First-principles data

orthorhombic lanthanum yttrium oxide (space group No. 62) was studied in r2SCAN, where its volume of the conventional unit cell (Z = 4) equals 305.6 Å³ and its volume per atom equals 15.28 Å³.

Within r2SCAN, Zn2AsBr (space group I-42d) is found to have a volume of the conventional unit cell (16 atoms) of 398.8 Å³ and a volume per atom of 24.92 Å³.

Zr2TiHfO8 (zirconium titanium hafnium oxide) (space group No. 21) was studied in PET-OMAD-S (machine-learned potential), where its volume of the conventional unit cell (24 atoms) equals 320.4 Å³.

B2NP (space group No. 26) was studied in GFN1-xTB (tight binding), where its volume of the conventional unit cell (Z = 2) equals 70.37 Å³ and its volume per atom equals 8.796 Å³.

Within PBE, intermetallic PdBi2 (space group No. 139) is found to have a volume of the conventional unit cell (Z = 2) of 152.9 Å³.

Within r2SCAN, LuHSe (space group No. 187) is found to have a volume of the conventional unit cell of 46.41 Å³ and a number of formula units Z of 1.

LiGe2N3 (space group No. 9) was studied in r2SCAN, where its volume of the conventional unit cell equals 261.6 Å³ and its number of atoms in the cell equals 24.

Pd25Ge9 (palladium germanide) (space group No. 147) was studied in r2SCAN, where its volume of the conventional unit cell (Z = 1) equals 505.6 Å³.

Within r2SCAN, LaSc2N3 (lanthanum scandium nitride) (space group No. 1) is found to have a volume of the conventional unit cell of 1012 Å³, a number of formula units Z of 12 and a volume per atom of 14.06 Å³.

Ag2CuAl (space group Imm2) was studied in PBEsol, where its volume of the conventional unit cell equals 118.5 Å³ and its number of atoms in the cell equals 8.

alpha-ZrNI (space group Pmmn) was studied in MACE-MPA-0+D3(BJ) (machine-learned potential), where its volume of the conventional unit cell equals 142.6 Å³ and its number of formula units Z equals 2.

Within r²SCAN+U, MnRuO4 (manganese ruthenium oxide) (space group No. 109) is found to have a volume of the conventional unit cell (24 atoms) of 239.0 Å³ and a volume per atom of 9.960 Å³.